When CuBiOTe (#129) (ε_[100] = +1.5%, uniaxial) is calculated with GGA-PBEsol (remark: without LO-TO splitting), the highest zone-center phonon frequency is 373 cm-1.

We ran GGA-PBEsol on Zn5Cu4 (#139) (4 GPa) (remark: without LO-TO splitting) and found that its highest zone-center phonon frequency is 217 cm-1.

We ran HSE06+D3(BJ) on C6H14O5 (#5) (3 GPa) (remark: without LO-TO splitting) and found that its highest zone-center phonon frequency is 3420 cm-1.

We ran r²SCAN+U on Mg3WO6 (R-3) (remark: without LO-TO splitting) and found that its highest zone-center phonon frequency is 862 cm-1.

We ran rVV10 on Lu5N4 (#166) (remark: without LO-TO splitting) and found that its highest zone-center phonon frequency is 525 cm-1.

When Li3La5Ti6Nb2O26 (P2) is calculated with r2SCAN meta-GGA (remark: without LO-TO splitting), the highest zone-center phonon frequency is 902 cm-1.

We ran r²SCAN+rVV10 on Ba8Te4Se3S (R-3m) (remark: without LO-TO splitting) and found that its highest zone-center phonon frequency is 158 cm-1.

When ScSnF5 (#71) is calculated with r2SCAN meta-GGA (remark: has imaginary modes; without LO-TO splitting), the highest zone-center phonon frequency is 518 cm-1.

When VCrFe4 (F-43m) is calculated with GGA-PBEsol (remark: doubtful; without LO-TO splitting), the highest zone-center phonon frequency is 382 cm-1.

We ran GGA-PBEsol on CaRhO6I (#149) (remark: without LO-TO splitting) and found that its highest zone-center phonon frequency is 655 cm-1.

When M'-type gadolinium tantalate (under biaxial strain of +1% in the (001) plane) is calculated with r2SCAN meta-GGA (remark: without LO-TO splitting), the highest zone-center phonon frequency is 799 cm-1.

We ran r2SCAN meta-GGA on Cd2Zn2S3Se (#35) (remark: without LO-TO splitting) and found that its highest zone-center phonon frequency is 295 cm-1.

When Ba4Rh2AuZn (#187) is calculated with PET-OMat-S (machine-learned potential) (remark: without LO-TO splitting), the highest zone-center phonon frequency is 168 cm-1.

When PbLuCuSe3 (#63) is calculated with r2SCAN meta-GGA (remark: without LO-TO splitting), the highest zone-center phonon frequency is 185 cm-1.

We ran GGA-PBEsol on Au2Ni3AgIn2 (#21) (remark: without LO-TO splitting) and found that its highest zone-center phonon frequency is 207 cm-1.

We ran BEEF-vdW on Sc2InN3 (#71) (10 GPa) (remark: without LO-TO splitting) and found that its highest zone-center phonon frequency is 571 cm-1.